Computed values

r²SCAN+rVV10 gives CsTlSeO4 [I-4] an occupation n_4p per Se atom of 1.4, a centre of gravity of the occupied Se 4p states with respect to the top of the valence band of -5.26 eV, an occupation n_2p per O atom of 4.9 and a centre of gravity of the occupied O 2p states with respect to the top of the valence band of -2.25 eV.

r²SCAN+U predicts that NiMg3O4 [Pm-3m] has a G of 129 GPa, a Young's modulus of 310 GPa, a Poisson ratio of 0.20, a density of 4.38 g/cc, a B of 175 GPa and a Ranganathan–Ostoja-Starzewski anisotropy index of 0.04.

r²SCAN predicts that WTa3B4 [Pm] has an electronic density of states N(E_F) with SO coupling of 0.25 per eV per atom and a cohesive energy per atom with spin-orbit coupling (SOC) of 7.63 eV atom⁻¹.

r²SCAN predicts that In2Zn4Zr3 [C2/m] has a volume-normalised absorption cross-section of a small spherical particle in water over 400–700 nm of 14 μm²/μm³ and a volume-normalised absorption cross-section of a small spherical particle in water over 700–1350 nm of 5.0 μm²/μm³.

HSE06 predicts that the fluorine-carbon pair (F_O–C_Al) in α-aluminum(III) oxide [R-3c] (remark: C_Al–F_O(-3) has rearranged away from the named sites; C_Al–F_O can rearrange into a lower defect) has a trap level E_t − E_v (-3/0) of 5.42 eV and a trap depth E_c − E_t (-3/0) of 2.68 eV.

r²SCAN+rVV10 shifted to the HSE06 gap predicts that C13H11N3O7 [P21] has a calculated absorption onset energy minus bandgap of 0.23 eV, a photon energy at which the direct absorption coefficient reaches 10 μm⁻¹ of 4.15 eV, an optical absorption coefficient for vertical transitions at a wavelength of 589 nm of 0.00 per μm and a limiting efficiency of a 0.5-micrometre-thick solar cell based on the direct absorption spectrum of 4.2 %.

r²SCAN gives stannic pyrophosphate [Pa-3] a formation energy from the elements of -2.19 eV atom⁻¹.

PET-OMat-S+D3(BJ) (machine-learned potential) gives AlGa2B3N6 [P-62m] a softest optical mode frequency at q = 0 (negative if unstable) of -312.3 1/cm.

r²SCAN gives BiRh2Sb [P21/c] a Rh 4d PDOS at E_F (states/eV/Rh atom) of 0.46, a Bi 6s PDOS at E_F (states/eV/Bi atom) of 0.058, a Bi 6p PDOS at E_F (states/eV/Bi atom) of 0.34, a Sb 5s PDOS at E_F (states/eV/Sb atom) of 0.036 and a Sb 5p PDOS at E_F (states/eV/Sb atom) of 0.27.

HSE06 predicts that the oxygen-sulfur pair (O_i–S_O) in monoclinic hafnium(IV) oxide has a metastable trap level E_t − E_v (-2/-1) of 2.65 eV and a metastable trap depth E_c − E_t (-2/-1) of 3.03 eV.

HSE06 predicts that Ni7TaAs2 [I4/mmm] (remark: doubtful: it includes the strain energy of another functional's geometry) has a formation energy from the elements of -0.23 eV atom⁻¹.

r²SCAN+rVV10 predicts that NiTa2Se7 [C2/m] has an elastic stiffness C46 of -8.3 GPa.

HSE06 gives Ag3Ce2NaS6 [C2/m] a calculated bandgap energy of 1.42 eV.

r²SCAN+rVV10 gives USrRb2Te4 [P2/m] a hole effective density of states (Nv) at 300 K of 3.4e+19 cm^-3, a VB1–VB2 splitting in the spin channel of the VBM of 0.37 eV and an energy distance to the opposite-spin VBM of 0.56 eV.

r²SCAN gives TaMnCu6Se8 [F-43m] a density-of-states mass of conduction electrons of 6.2 m_0, an effective density of states for electrons at T = 300 K of 3.9e+20 cm^-3, a CB1–CB2 separation within the CBM spin channel of 0.00 eV, an effective hole mass of 1.1 m_0, an effective hole mass for density of states calculations of 3.0 m_0 and a hole effective density of states (Nv) at 300 K of 1.3e+20 cm^-3.

r²SCAN+U predicts that NpCrYO6 [P-31c] has a total magnetic moment per atom of 0.44 μB/atom.

r²SCAN with spin–orbit coupling gives C12H18Mn3N4O18 [P-1] a magnetic anisotropy energy density of 0.0057 MJ/m³, a magnetic anisotropy ΔE of 0.0060 meV per magnetic atom and a spin-only saturation magnetization μ₀M_s of 0.12 T.

PBEsol+DMFT at 600 K with a fixed double counting predicts that Al6Mn [Cmcm] has a magnetic-ion contribution to the states at the poorer edge of the DMFT gap (0 if there is no gap or a wide band sets it) of 0.00 %.

r²SCAN gives WLiNa3O5 [P-1] a volume per atom of 11.3 Å³/atom.

HSE06 gives Cs2RbSeF [P4/mmm] a calculated bandgap energy of 2.76 eV.

r²SCAN+rVV10 with HSE06 band edges gives the cubic cesium bromide (110)/half-Heusler TaRuSb(110) heterojunction a valence band offset of CsBr with respect to TaRuSb of -3.78 eV and a conduction band offset of CsBr with respect to TaRuSb of 0.535 eV.

r²SCAN+rVV10 gives the cubic tetrairon nitride (110)/tetragonal copper gallium sulfide (110) interface (remark: this method failed a lab check: work of separation) an interface separation energy of 2.26 J m⁻².

r²SCAN predicts that Sr2NiPd2 [Immm] has a formation energy from the elements of -0.40 eV atom⁻¹.

MACE-MPA-0 (machine-learned potential) predicts that In2LaNC2 [P-3m1] (remark: without LO-TO splitting) has a highest-frequency Γ mode without LO–TO splitting of 408 1/cm.

r²SCAN gives Y2CuAg [P4/mmm] an EFG tensor eigenvalue V_zz for Ag of -1.43 ×10²¹ V/m² and an EFG asymmetry parameter η at the Ag site of 0.00.

HSE06 gives a random alloy of Si1−xGex (x = 0.5) [Fd-3m] a calculated SOC-corrected band gap of 1.00 eV, a smallest vertical energy gap at the Brillouin-zone points calculated of 2.87 eV and a calculated band gap bowing parameter of 0.18 eV. In the lab, Si0.5Ge0.5 (alloy, amorphous) shows an optical gap of 1.45 eV (film, hydrogenated a-Si,Ge:H, about 50 at.% Ge, glow discharge, Tauc plot).

r²SCAN predicts that a bromine atom occupying a selenium lattice site (Br_Se) in LaRbSe2 [R-3m] (doped with 12.5% bromine) has a calculated largest E_g near the Fermi energy of 2.512 eV and a calculated HOMO-LUMO gap of 0.000 eV.

r²SCAN+rVV10 predicts that RbCeBr5 [C2/c] has an E_hull of 52 meV per atom, a crystal binding energy relative to isolated atoms of 3.61 eV atom⁻¹ and a density of 4.16 g/cc.

r²SCAN+rVV10 predicts that the cubic cesium hydride (100)/cubic indium antimonide (110) interface has an interface separation energy of 0.49 J m⁻², a closest atomic contact across the interface of 1.79 Å and an interfacial dipole of -2.03 eV.

r²SCAN gives ditantalum silicide [I4/mcm] ((110)-plane biaxial strain: +1.2%) a softest optical mode frequency at q = 0 (negative if unstable) of 102.8 1/cm.

r²SCAN predicts that a sodium interstitial (Na_i) in Al0.25Hf0.125O0.625 glass (arithmetic mean over sites) (remark: the same calculation in HSE06 failed its lab check; a learned potential made the glass) has a trap level E_t − E_v (0/+1) of 4.29 eV.

PBEsol gives a (10-11)-oriented AuPt2Sr4 surface [R-3m] (film thickness 8.8 Å) a surface energy per unit area of 0.57 J m⁻².